Crystal, Space group, Theory, Result
Sr₄CuAgN₂, Amm2, r²SCAN, average Bader charge of Sr 1.36 e; average Bader charge of Cu -0.71 e; average Bader charge of Ag -0.82 e; average Bader charge of N -1.95 e
MgFeRhO4, P4122, r²SCAN+U, average Bader charge of Mg 1.75 e; average Bader charge of Fe 1.91 e; average Bader charge of Rh 1.35 e; average Bader charge of O -1.25 e
Li₂AgIrF₈, Cmmm, r²SCAN, average Bader charge of Li 0.93 e; average Bader charge of Ag 1.22 e; average Bader charge of Ir 2.23 e; average Bader charge of F -0.66 e
Li2Pd3Al, P-3m1, r²SCAN, average Bader charge of Li 0.85 e; average Bader charge of Pd -1.17 e; average Bader charge of Al 1.82 e
Cs₃Tl₂NpCl₉, P-3m1, r²SCAN+U, average Bader charge of Cs 0.91 e; average Bader charge of Tl 0.72 e; average Bader charge of Np 2.33 e; average Bader charge of Cl -0.72 e
Zr₂Rh₅Ga, Pbam, r²SCAN, average Bader charge of Zr 1.74 e; average Bader charge of Rh -0.76 e; average Bader charge of Ga 0.33 e
AgCrSnSe₂S₂, Imm2, r²SCAN, average Bader charge of Ag 0.40 e; average Bader charge of Cr 1.35 e; average Bader charge of Sn 1.52 e; average Bader charge of Se -0.73 e; average Bader charge of S -0.91 e
Cs₃Ag₂ScF₉, P-3m1, r²SCAN, average Bader charge of Cs 0.92 e; average Bader charge of Ag 1.02 e; average Bader charge of Sc 2.22 e; average Bader charge of F -0.78 e
PdSiF₆, R-3, r²SCAN, average Bader charge of Pd 1.44 e; average Bader charge of Si 3.42 e; average Bader charge of F -0.81 e
C₉H₈ClNO₃, P-1, r²SCAN+rVV10, average Bader charge of C 0.32 e; average Bader charge of H 0.15 e; average Bader charge of O -1.07 e; average Bader charge of N -0.63 e; average Bader charge of Cl -0.22 e
Sc₄FeCu₃, P4/mmm, r²SCAN, average Bader charge of Sc 1.45 e; average Bader charge of Fe -1.46 e; average Bader charge of Cu -1.45 e
SrMgPd2Ga4, R-3m, r²SCAN, average Bader charge of Sr 1.37 e; average Bader charge of Mg 1.62 e; average Bader charge of Pd -1.08 e; average Bader charge of Ga -0.21 e